Within HSE, Cu1 F2 K1 (space group I41/amd) is found to have a calculated electronic band gap of 3.5 eV.

Within HSE, O4 Rb3 V1 (space group I-42m) is found to have a calculated electronic band gap of 5.0 eV.